[r²SCAN+U] monoclinic V2GaO5 (C2/c), T = 300 K: a-axis κph within one 100 nm crystallite = 3.9 W/m·K, intragrain lattice thermal conductivity along b for a grain size of 100 nm = 3.5 W/m·K, lattice thermal conductivity along the c axis within a single 100 nm grain = 2.6 W/m·K